With r2SCAN+rVV10, we obtain for Fr3Ra2SbBr4 (P-3m1) a net moment per formula unit of 0.00 μB.
With PBEsol, we obtain for Ba2PdGe (P21/m) a total spin moment per formula unit of 0.00 μB.
With r2SCAN+rVV10, we obtain for Hf$_2$SnSb$_3$ (hafnium tin antimonide) (P$\bar{4}$m2) a net magnetic moment of 0.00 μB/formula unit.
Calculations on L21 YPd$_2$Sn with PBEsol yield a total magnetic moment of 0.00 μB per formula unit.
Calculations on Ca$_2$Sc$_2$CAs$_2$ (I4/mmm) with r²SCAN yield a total magnetic moment of 0.00 μB per formula unit.
Calculations on Sr2CeTaO6 (P21/c) with r2SCAN+U yield a magnetic moment of 1.0 μB per formula unit.
With r2SCAN+D3(BJ), we obtain for TiVNb2S8 (P-3m1) (remark: another spin order may be lower) a total spin moment of 1.12 μB per formula unit.
With PBEsol, we obtain for RbErO$_2$ (rubidium erbium oxide) (R$\bar{3}$m) (remark: other calculations of this phase find no net moment) a total spin moment of 3.0 μB/formula unit.
Calculations on Zr$_4$ZnSi (zirconium zinc silicide) (P4/mcc) with r²SCAN yield a net magnetisation of 0.00 μB per formula unit.
With r2SCAN+rVV10, we obtain for CrTe$_3$ (chromium telluride) (P$\bar{1}$) a net magnetic moment of 0.00 μB/formula unit.
With PBEsol+SOC, we obtain for FeB (iron boride) (Cmcm) a net magnetisation of 1.48 μB per formula unit.
Calculations on Li$_2$CoHfF$_8$ (lithium cobalt hafnium fluoride) (I$\bar{4}$) with PBE+U (remark: another spin order may be lower) yield a net moment per formula unit of 3.0 μB.
With r2SCAN+rVV10, we obtain for In$_2$SnO$_2$ (indium tin oxide) (Cmcm) a net magnetic moment of 0.00 μB per formula unit.
Calculations on ZrVCl$_6$ (zirconium vanadium chloride) (P$\bar{3}$1c) with r2SCAN+U+rVV10 yield a total spin moment of 0.00 μB/formula unit.
With r²SCAN, we obtain for Ba$_2$AgAu$_6$ intermetallic (I4/mmm) a net moment per formula unit of 0.00 μB.
Calculations on hexagonal S2 Se2 V1 W1 (P$\bar{6}$m2) with PBE+D3(BJ) yield a magnetic moment per formula unit of 0.69 μB.
Calculations on Sc2Fe2Ge2C (C2/m) with r²SCAN yield a net magnetic moment of 0.00 μB per formula unit.
Calculations on ZrTi$_3$CrN$_5$ (zirconium titanium chromium nitride) (I4mm) with AM05 (remark: another spin order may be lower) yield a net moment m per formula unit of 2.37 Bohr magnetons.
Calculations on Mg2PdO4 (Cmmm) with r2SCAN+rVV10 yield a net moment of 0.00 μB/formula unit.
With PBE0, we obtain for cubic Laves phase ZrZn$_2$ a total spin moment of 0.97 μB/formula unit.
Calculations on MgNiMnO$_4$ (magnesium nickel manganese oxide) (P4$_1$22) with r2SCAN+U yield a net moment of 1.00 μB/formula unit.
Calculations on cubic K$_3$Bi with r2SCAN+rVV10 yield a total magnetic moment per formula unit of 0.00 μB.
Calculations on Co$_5$Pd$_3$ intermetallic (P3m1) with HSE06 (remark: doubtful: the run may have ended in a false, metastable or unconverged electronic or spin state; another spin order may be lower) yield a total spin moment per formula unit of 11.04 μB.
Calculations on Sr$_2$CuSiI (P6$_3$/mmc) with r2SCAN+rVV10 yield a magnetic moment of 0.00 μB per formula unit.
Calculations on Mg$_2$Ni$_2$RhO$_6$ (magnesium nickel rhodium oxide) (C2/m) with r2SCAN+U yield a magnetic moment of 3.00 μB/formula unit.
With HISS, we obtain for RhCoZnSn (F-43m) (remark: other calculations of this phase find no net moment) a net moment per formula unit of 1.58 μB.
With r2SCAN+U, we obtain for Cu$_2$Co$_3$O$_4$ (copper cobalt oxide) (P2) a net magnetisation of 0.00 μB per formula unit.
Calculations on Rh2PtIn (I4/mmm) with r²SCAN yield a magnetic moment of 0.85 μB/formula unit.
With r²SCAN, we obtain for HfVSe$_4$ (hafnium vanadium selenide) (Cmmm) (remark: another spin order may be lower) a total spin moment per formula unit of 1.12 μB.
Calculations on Mg$_2$NiZn$_7$O$_{10}$ (magnesium nickel zinc oxide) (Cm) with PBE+U (remark: another spin order may be lower) yield a magnetic moment of 2.0 μB/formula unit.
With SOGGA11, we obtain for paramontroseite VO2 (Pnma) a net moment per formula unit of 1.00 μB.
With HSE06, we obtain for MnO (manganese oxide) (I$\bar{4}$m2) a magnetic moment of 0.00 μB per formula unit.